Computed values

trigonal Ti2SnO6 in P-31m by DFT-r2SCAN => unit-cell volume 96.79 Å³, number of atoms in the cell 9, volume per atom 10.75 Å³
tetragonal B4AsBi3 in I-42m by PET-OMAD-S (machine-learned potential) => unit-cell volume 293.1 Å³, number of formula units Z 2
α-MgPd3 by DFT-r2SCAN => unit-cell volume 243.0 Å³, number of formula units Z 4
RbAu5 in P6/mmm by DFT-r2SCAN => unit-cell volume (6 atoms) 131.9 Å³, volume per atom 21.99 Å³
BiSbSTe2 in C2/m by PET-OMAD-S+D3(BJ) (machine-learned potential) => unit-cell volume 576.3 Å³, number of atoms in the cell 20, volume per atom 28.81 Å³
rutile PbO2 by DFT-PBEsol => unit-cell volume 85.31 Å³, number of formula units Z 2
tetragonal Ta2Pt2AlIn in P-4m2 by SevenNet-l3i5 (machine-learned potential) => unit-cell volume (6 atoms) 118.2 Å³, volume per atom 19.70 Å³
C28H26CuN4O10 in P-1 by r2SCAN+rVV10 => unit-cell volume 666.5 Å³, number of atoms in the cell 69
cubic ZrAuAl in F-43m by DFT-r2SCAN => unit-cell volume (Z = 4) 249.1 Å³, volume per atom 20.76 Å³
hexagonal W2MoN3 in P-6m2 by DFT-PBE => unit-cell volume 62.36 Å³, number of atoms in the cell 6
monoclinic Li2AgSiO4 in Pc by DFT-r2SCAN => unit-cell volume (16 atoms) 176.8 Å³
wurtzite CdSe in P63mc by DFT-PBEsol => unit-cell volume 113.0 Å³, number of atoms in the cell 4
SrZn5 in P6/mmm by PET-OMat-S (machine-learned potential) => unit-cell volume (6 atoms) 114.6 Å³
hexagonal WCr3N4 in P-6m2 by MACE-MPA-0 (machine-learned potential) => unit-cell volume (8 atoms) 70.81 Å³
rhombohedral InGa3O6 in R3 by MACE-MPA-0 (machine-learned potential) => unit-cell volume (hexagonal axes) 322.0 Å³, number of formula units Z 3
ErAsTe in Pnma by r2SCAN+rVV10 => unit-cell volume (12 atoms) 292.0 Å³, volume per atom 24.33 Å³